Q: What does r²SCAN+rVV10 give for R-3m GeSb2Te4(0001) on P2/c YTaO4(001)?
A: The work of separation is 0.35 J/m², the shortest distance across is 3.10 Å and the interface dipole is -0.50 eV.

Q: What does r²SCAN+rVV10 and r²SCAN give for ordered Hg0.5Cd0.5Te [Cm, monoclinic]?
A: The elastic constant (C11) is 64.8 GPa, the elastic constant (C12) is 30.9 GPa, the elastic constant (C13) is 34.7 GPa, the elastic constant (C22) is 60.8 GPa, the elastic constant (C23) is 35.1 GPa and the elastic constant (C33) is 57.9 GPa.